At the r²SCAN level, orthorhombic LaRuIn<sub>4</sub> (No. 63) shows a convex hull distance ΔE<sub>hull</sub> of 35 meV atom⁻¹, a cohesive energy E<sub>c</sub> of 3.73 eV/atom, an electronic density of states at the Fermi level N(E<sub>F</sub>) of 0.47 per eV per atom, a band value of the electronic specific heat coefficient of 6.60 mJ/(mol K²) and a ρ of 8.10 g/cm^3.
According to r²SCAN+rVV10, BaAuP (P63/mmc) has a convex hull distance ΔE<sub>hull</sub> of 0.0 meV atom⁻¹, a cohesive energy E<sub>c</sub> of 4.23 eV/atom, an electronic density of states at the Fermi level N(E<sub>F</sub>) of 0.08 per eV per atom, a band value of the electronic specific heat coefficient of 0.54 mJ/(mol K²), a ρ of 7.98 g/cm^3 and a ΔH<sub>f</sub> (incl. SOC) of -1.046 eV/atom.
In the lab, TiB2 (P6/mmm) shows a Sommerfeld coefficient of 1.401 mJ/(mol K²). According to PBEsol+DMFT at 600 K with a fixed double counting, AlB2-type TiB2 (P6/mmm) has a share of the density of states projected onto magnetic ions at the poorer gap edge in dynamical mean-field theory (0 if there is no gap or a wide band sets it) of 0.00 % and an electronic heat capacity coefficient by DMFT of 1.098 mJ/(mol K²).
At the r²SCAN level, monoclinic Zr<sub>2</sub>IrGe<sub>2</sub> (No. 12) shows a convex hull distance ΔE<sub>hull</sub> of 45 meV atom⁻¹, a cohesive energy E<sub>c</sub> of 6.14 eV/atom, an electronic density of states at the Fermi level N(E<sub>F</sub>) of 0.51 per eV per atom, a band value of the electronic specific heat coefficient of 5.95 mJ/(mol K²), a ρ of 9.57 g/cm^3 and a ΔH<sub>f</sub> (incl. SOC) of -0.884 eV/atom.
According to PBEsol+DMFT, hexagonal vanadium ditelluride (VTe2) (No. 186) has a Sommerfeld coefficient γ of 20.991 mJ/(mol K²).
According to GGA-PBEsol, rhombohedral BaSrNF (No. 160) has a S at 298.15 K of 134.20 J/(mol K).
At the r²SCAN level, a-Fe<sub>30</sub>Co<sub>28</sub>Ni<sub>22</sub>Zr<sub>20</sub> (remark: a learned potential made the glass) shows a vibrational contribution to the entropy at 300 K of 3.84 k_B per atom and a zero-point energy of 33.1 meV atom⁻¹.
According to r²SCAN, orthorhombic Mn<sub>5</sub>Pd<sub>6</sub>Ga (No. 71) has a convex hull distance ΔE<sub>hull</sub> of 19 meV atom⁻¹, a cohesive energy E<sub>c</sub> of 4.18 eV/atom, an electronic density of states at the Fermi level N(E<sub>F</sub>) of 0.36 per eV per atom, a band value of the electronic specific heat coefficient of 10.2 mJ/(mol K²) and a ρ of 9.25 g/cm^3.
At the r²SCAN+rVV10 level, tetragonal Al<sub>2</sub>BiAs (No. 122) shows a vibrational entropy at 50 K of 19.2 J/(mol K), a vibrational entropy at 100 K of 47.6 J/(mol K), a vibrational entropy at 200 K of 94.8 J/(mol K), a vibrational entropy at 298 K of 129.2 J/(mol K), a vibrational entropy at 600 K of 195.2 J/(mol K) and a vibrational entropy at 1000 K of 245.2 J/(mol K).
At the r²SCAN, harmonic level, tetragonal TaSiAs (No. 129) shows a r2SCAN ratio of the top to the bottom of the first phonon gap (1 if gapless) of 1.04, a ZPVE (r²SCAN) of 42.8 meV atom⁻¹ and a lattice vibrational entropy (r2SCAN, T = 298 K) of 78.6 J/(mol K).
At the r²SCAN level, IrInGa (Pnma) shows a convex hull distance ΔE<sub>hull</sub> of 3 meV atom⁻¹, a cohesive energy E<sub>c</sub> of 4.52 eV/atom, an electronic density of states at the Fermi level N(E<sub>F</sub>) of 0.28 per eV per atom, a band value of the electronic specific heat coefficient of 1.98 mJ/(mol K²), a ρ of 12.19 g/cm^3 and a ΔH<sub>f</sub> (incl. SOC) of -0.384 eV/atom.
At the PBEsol+DMFT level, the (110) surface of CoNiCu3Al5 (P4mm) (6.2 Å film) shows a Sommerfeld coefficient γ of 17.29 mJ/(mol K²).
At the r²SCAN level, double perovskite Ba<sub>2</sub>MgMoO<sub>6</sub> shows a heat capacity at constant volume (50 K) of 35 J/(mol K), a heat capacity at constant volume (100 K) of 90 J/(mol K), a heat capacity at constant volume (200 K) of 163 J/(mol K), a heat capacity at constant volume (298 K) of 199 J/(mol K), a heat capacity at constant volume (600 K) of 234 J/(mol K) and a heat capacity at constant volume (1000 K) of 244 J/(mol K).
At the r²SCAN level, monoclinic HfZrFe (No. 12) shows a convex hull distance ΔE<sub>hull</sub> of 161 meV atom⁻¹, a cohesive energy E<sub>c</sub> of 5.55 eV/atom, an electronic density of states at the Fermi level N(E<sub>F</sub>) of 0.77 per eV per atom, a band value of the electronic specific heat coefficient of 5.46 mJ/(mol K²), a ρ of 9.61 g/cm^3 and a ΔH<sub>f</sub> (incl. SOC) of 0.013 eV/atom.
According to r²SCAN, monoclinic Y<sub>2</sub>Ag<sub>2</sub>In<sub>3</sub> (No. 12) has a convex hull distance ΔE<sub>hull</sub> of 72 meV atom⁻¹, a cohesive energy E<sub>c</sub> of 3.45 eV/atom, an electronic density of states at the Fermi level N(E<sub>F</sub>) of 0.39 per eV per atom, a band value of the electronic specific heat coefficient of 6.44 mJ/(mol K²) and a ρ of 7.47 g/cm^3.
According to r²SCAN, BaCuIn2 (Cmcm) has a convex hull distance ΔE<sub>hull</sub> of 91 meV atom⁻¹, a cohesive energy E<sub>c</sub> of 3.08 eV/atom, an electronic density of states at the Fermi level N(E<sub>F</sub>) of 0.42 per eV per atom, a band value of the electronic specific heat coefficient of 3.92 mJ/(mol K²) and a ρ of 6.56 g/cm^3.